Task: estimate the r2SCAN meta-GGA result for MoCo2B4 in Immm, #71.
Answer: energy below which phonons contribute half of the electrical resistivity at 77 K 24 meV

Q: What does r2SCAN meta-GGA give for Ba2InO3Cl in P4/nmm?
A: The min. optical phonon freq. at Γ (imag. as negative) is 40.32 cm^-1, the one-third of the trace of the high-frequency dielectric tensor is 3.821, the long-wavelength refractive index n_∞ averaged over polarisation directions is 1.955 and the refractive index difference n_e − n_o is -0.021.

Q: What does r2SCAN meta-GGA give for Li3In3Bi2 in R-3m, #166?
A: The mean atomic volume is 27 Å³ per atom.

Q: What does r2SCAN meta-GGA give for TiAgSn in P63/mmc, #194?
A: The density of states at the Fermi level with spin-orbit coupling is 0.46 per eV per atom.